DFT results

Task: estimate the PET-OMat-S+D3(BJ) (machine-learned potential) result for a sheet of Sb2S3 (space group P-1) (2 layers).
Answer: cleavage energy 0.43 J/m2

Q: What does vdW-DF-C09 give for an atomically thin sheet of Mn2GeBr6 (space group #12) (1 layer thick)?
A: The cleavage energy is 0.29 J/m2.

Q: What does r2SCAN+D3(BJ) give for an atomically thin sheet of VPtSSe3 (space group #8) (N = 2 layers)?
A: The cleavage energy is 0.46 J/m2.

Task: estimate the rVV10 result for an atomically thin sheet of AcFBrI (space group #160) (1 layer thick).
Answer: cleavage energy 0.25 J/m2

Q: What does r2SCAN+rVV10 give for an atomically thin sheet of CrClBr2 (space group #12) (1 layer thick)?
A: The cleavage energy is 0.20 J/m2.

Task: estimate the DFT-LDA result for an atomically thin sheet of BiSbTe3 (space group #11) (1 layer thick).
Answer: cleavage energy 0.29 J/m2

Task: estimate the r2SCAN+D3(BJ)-ATM result for a sheet of InGaSeTe (space group P3m1) (2 layers).
Answer: cleavage energy 0.23 J/m2

Q: What does PET-OMAD-S+D3(BJ) (machine-learned potential) give for an atomically thin sheet of TaMoReSe6 (space group #8) (N = 2 layers)?
A: The cleavage energy is 0.89 J/m2.

Task: estimate the rVV10 result for an atomically thin sheet of SnHfSe3 (space group #11) (1 layer thick).
Answer: cleavage energy 0.35 J/m2

Q: What does rev-vdW-DF2 give for an atomically thin sheet of Sn3PtS8 (space group #10) (1 layer thick)?
A: The cleavage energy is 0.30 J/m2.

Q: What does r2SCAN+D3(BJ) give for a sheet of Na2ZrCl6 (space group R-3) (4 layers)?
A: The cleavage energy is 0.19 J/m2.

Q: What does rVV10 give for an atomically thin sheet of Zr4SnSe10 (space group #12) (1 layer thick)?
A: The cleavage energy is 0.38 J/m2.